First-principles data

r2SCAN+rVV10 gives CsLiMgS2 (space group I-4m2) an energy above hull (E_hull) of 0.0 meV per atom, a crystal binding energy relative to isolated atoms of 3.69 eV/atom and a calculated density of 3.11 g/cc. DFT (r2SCAN) gives CrPd3Au (space group C2/c) a calculated density of 12.3 g/cc. DFT (r2SCAN) gives PdNi2CoIn2 (space group Cmmm) (on the lattice of PdNi2AgIn2) a magnetic moment of 0.5 μ_B/atom. DFT (r2SCAN) predicts that LaNi2Ga2 (space group P4/nmm) has an ε_2 at 0.5 eV excluding the intraband (Drude) term of 94, an ε_2 at 0.75 eV excluding the intraband (Drude) term of 54, an ε_2 at 1 eV excluding the intraband (Drude) term of 36, an ε_2 at 1.25 eV excluding the intraband (Drude) term of 22, an ε_2 at 1.5 eV excluding the intraband (Drude) term of 20 and an ε_2 at 2 eV excluding the intraband (Drude) term of 16.